Formula & Space group & Functional & Result \\
\hline
B1 NaBr & - & MS2 & cell volume 209.5 Å³; number of formula units Z 4 \\
SiC & P21 & PBEsol & unit cell volume (Z = 6) 127.2 Å³; volume per atom 10.60 Å³ \\
Ga2Ag2Sr & P4/nmm & r²SCAN & unit cell volume (Z = 2) 218.4 Å³ \\
Ir3RhK4S8 & R-3m & r²SCAN & unit cell volume (hexagonal axes) 958.6 Å³; number of formula units Z 3; volume per atom 19.97 Å³ \\
CdZnC2O6 & R-3 & PET-OMat-S (machine-learned potential) & conventional cell volume (hexagonal axes) 326.6 Å³; number of formula units Z 3 \\
Zn2PbO3 & Immm & LDA & unit-cell volume (Z = 2) 145.2 Å³; volume per atom 12.10 Å³ \\
Sr2MnReO6 & P21/c & r²SCAN & unit-cell volume (20 atoms) 253.0 Å³ \\
CoBF5 & C2/c & r2SCAN+U & cell volume 357.0 Å³; number of atoms in the cell 28 \\
Rh2Bi2SeS & P21 & r²SCAN & unit cell volume 245.8 Å³; number of formula units Z 2 \\
SnBaNa2Te4 & I-42m & r2SCAN+rVV10 & volume of the conventional unit cell (Z = 2) 533.4 Å³; volume per atom 33.34 Å³ \\
Al2GaBP4 & P3m1 & GFN1-xTB (tight binding) & conventional cell volume 154.9 Å³; number of atoms in the cell 8 \\
Ca2C4N4Se3S & P1 & MACE-MPA-0+D3(BJ) (machine-learned potential) & unit cell volume 264.1 Å³; number of formula units Z 1 \\
TaInS4 & P1 & r2SCAN+rVV10 & unit cell volume (72 atoms) 1626 Å³ \\
Mo10WTiTa4 & Cmmm & PBEsol & cell volume V 506.6 Å³; number of atoms in the cell 32 \\
Fe(OH)3·H2O & R3 & r2SCAN+U+rVV10 & conventional cell volume (hexagonal axes, 90 atoms) 748.8 Å³; volume per atom 8.320 Å³ \\
CaFe2O4 & Pnma & r2SCAN+U & cell volume (28 atoms) 298.8 Å³ \\
ZnCuRa2 & R3m & r²SCAN & unit cell volume (hexagonal axes) 485.2 Å³; number of formula units Z 3 \\
BiSeBr & P63mc & LDA & volume of the unit cell 176.4 Å³; number of formula units Z 2; volume per atom 29.41 Å³ \\
kesterite-type ZnCu2GeTe4 & - & r2SCAN+rVV10 & unit cell volume (16 atoms) 428.2 Å³ \\
Cu2MgSiSe4 & I-42m & MACE-MPA-0 (machine-learned potential) & cell volume V 361.0 Å³; number of formula units Z 2 \\
VNbO4 & I-4m2 & MACE-MPA-0 (machine-learned potential) & conventional cell volume (Z = 2) 154.8 Å³ \\
NiPdSi2 & Pmc21 & r²SCAN & unit cell volume 106.9 Å³; number of formula units Z 2 \\
Sn3Ni5Li & P6322 & r²SCAN & conventional cell volume 250.7 Å³; number of formula units Z 2; volume per atom 13.93 Å³ \\
In2B4As3N3 & P3m1 & mBEEF & unit-cell volume 150.6 Å³; number of atoms in the cell 12; volume per atom 12.55 Å³ \\
body-centered cubic Rb & - & r2SCAN+D3(BJ) & unit cell volume 184.3 Å³; number of atoms in the cell 2; volume per atom 92.17 Å³ \\
Cu3Bi & P63/mmc & r²SCAN & cell volume V (Z = 2) 128.0 Å³ \\
Pb2TiRuO6 & I4/m & r²SCAN & volume of the unit cell (Z = 2) 244.8 Å³ \\
GePtO4 & I41md & HSE06 & cell volume 240.9 Å³; number of formula units Z 4 \\
CrLaOSe2 & C2/m & PBEsol & cell volume V (20 atoms) 367.4 Å³ \\
β-Ga2O3 & C2/m & PET-OMat-S (machine-learned potential) & unit cell volume (Z = 4) 220.0 Å³ \\
Hf6FeNi & Fmmm & PET-OMat-S (machine-learned potential) & volume of the conventional unit cell 604.3 Å³; number of atoms in the cell 32; volume per atom 18.89 Å³ \\
SrSi2 & P4332 & r²SCAN & cell volume V 279.9 Å³; number of formula units Z 4; volume per atom 23.32 Å³ \\